NaCo2As2 [I4/mmm] by r2SCAN => cell volume 169.9 Å³, number of formula units Z 2
LiGeP [R3m] by rev-vdW-DF2 => unit-cell volume (hexagonal axes, 9 atoms) 169.5 Å³
TaWGe2Si2 [P4/mmm] by SevenNet-l3i5 (machine-learned potential) => unit cell volume 89.98 Å³, number of atoms in the cell 6
CsBiCl6 [R-3m] by HSE06 => volume of the unit cell (hexagonal axes) 878.0 Å³, number of atoms in the cell 24
CaZrBi2 [R-3m] by HSE12s => unit cell volume (hexagonal axes) 359.0 Å³, number of atoms in the cell 12, volume per atom 29.91 Å³
Li2Zn3O4 [P-4m2] by r2SCAN => cell volume V (18 atoms) 190.1 Å³
MoFeB [Fmmm] by SevenNet-0 (machine-learned potential) => unit cell volume 260.8 Å³, number of formula units Z 8
Re2TcNi2 [Cmcm] by r2SCAN+rVV10 => volume of the unit cell 255.8 Å³, number of formula units Z 4
In5As2Sb3 [Cm] by r2SCAN => cell volume 648.3 Å³, number of formula units Z 2
CaRuN [P42/mmc] by r2SCAN => unit cell volume (6 atoms) 94.57 Å³
K2Ga2S2TeSe [Pm] by r2SCAN => conventional cell volume 258.2 Å³, number of formula units Z 1
Ca3MgAsSe2Cl [Immm] by HSE06 => unit cell volume 397.9 Å³, number of formula units Z 2